First-principles data

compound; symmetry; functional; result
RbPbSnBr5; C2/c; r2SCAN+rVV10; "E above hull 81 meV per atom; E_coh 3.01 eV/atom; crystal density 4.41 g/cc; ΔE_f with SOC -1.123 eV/atom"
HgVTeO6; C2/c; r²SCAN; "E above hull 28 meV per atom; E_coh 4.17 eV/atom; crystal density 6.60 g/cc; ΔE_f with SOC -1.440 eV/atom"
MgGeTe2; R-3m; r2SCAN+rVV10; "E above hull 80 meV per atom; E_coh 3.19 eV/atom; crystal density 5.52 g/cc; ΔE_f with SOC -0.461 eV/atom"
Rb3PuO4(OH)2·H2O; P21/c; r²SCAN; "E above hull 0.0 meV per atom; E_coh 4.13 eV/atom; crystal density 4.71 g/cc; ΔE_f with SOC -1.846 eV/atom"
LuCu3Fe4O12; Im-3; r2SCAN+U; "E above hull 66 meV per atom; crystal density 6.52 g/cc"
Tl2CoBr2F2; C2/m; r2SCAN+U+rVV10; "E above hull 70 meV per atom; crystal density 6.88 g/cc; ΔE_f with SOC -1.425 eV/atom"
CsNaZnBr4; P2_1/m; r2SCAN+rVV10; "E above hull 15 meV per atom; E_coh 2.92 eV/atom; crystal density 3.96 g/cc"
Y(SH)2Cl; P21/m; r2SCAN+rVV10; "E above hull 10 meV per atom; E_coh 4.10 eV/atom; crystal density 2.88 g/cc"